Computed values

With SevenNet-0 (machine-learned potential), we obtain for Ta2Co2AlBi in I-42d (remark: without LO-TO splitting) a highest-frequency Γ mode without LO–TO splitting of 282 cm^-1.